{"formula": "antifluorite dimagnesium germanide", "sg": "Fm-3m, no. 225", "xc": "r2SCAN", "cell volume (Z = 4) [Å³]": 256.6}
{"formula": "Ni2InGeO6", "sg": "P1", "xc": "r2SCAN+U", "volume of the conventional unit cell [Å³]": 101.9, "number of atoms in the cell": 10, "volume per atom [Å³]": 10.19}
{"formula": "WAl5", "sg": "P6322", "xc": "r2SCAN", "unit-cell volume (Z = 2) [Å³]": 180.8}
{"formula": "MnRh₅Cu₂", "sg": "I4/mmm, no. 139", "xc": "r2SCAN", "volume of the conventional unit cell [Å³]": 211.6, "number of atoms in the cell": 16, "volume per atom [Å³]": 13.22}
{"formula": "BaY₄Ga₅", "sg": "Cmcm, no. 63", "xc": "PBE", "volume of the conventional unit cell [Å³]": 1067, "number of formula units Z": 4, "volume per atom [Å³]": 26.67}
{"formula": "MgGaVO₄", "sg": "Imma, no. 74", "xc": "r2SCAN+U", "unit-cell volume [Å³]": 288.1, "number of formula units Z": 4}
{"formula": "CoReO₄", "sg": "C2/m, no. 12", "xc": "HSE06", "unit-cell volume [Å³]": 254.6, "number of formula units Z": 4}
{"formula": "Y₃ZnN", "sg": "P4/mmm, no. 123", "xc": "PBEsol", "unit cell volume [Å³]": 100.9, "number of atoms in the cell": 5}